DFT results

* Na2CeBr6 [R-3, rhombohedral]: r²SCAN+rVV10 bulk modulus 13 GPa
* MgVO3 [Cmcm, orthorhombic]: r²SCAN, with HSE06's ε∞ static dielectric constant 5.9
* normal spinel MgIn2O4: r²SCAN+U magnetic moment 0.00 μB/atom
* PrNi2Sb2 [P4/nmm]: DFT-r2SCAN states at Fermi level with spin-orbit coupling 0.41 per eV per atom
* La4Cu2N [I4/mmm, tetragonal]: DFT-r2SCAN formation energy -0.48 eV/atom
* C8H18Cd2Cl4N2O6 [P2_1/c, monoclinic]: r²SCAN+rVV10 mean Bader basin volume (N) 8.5 Å³, mean Bader basin volume (H) 4.4 Å³, mean Bader basin volume (Cd) 15.1 Å³, mean Bader basin volume (C) 7.2 Å³, mean Bader basin volume (O) 16.3 Å³, mean Bader basin volume (Cl) 31.0 Å³
* Hf4VBi2 [I4/mcm]: DFT-r2SCAN resistivity times mean free path along worst axis 76.6 ×10⁻¹⁶ Ω m²
* Fe7CoAl2Si6 [R-3m, rhombohedral]: DFT-r2SCAN magnetic moment 0.00 μB/atom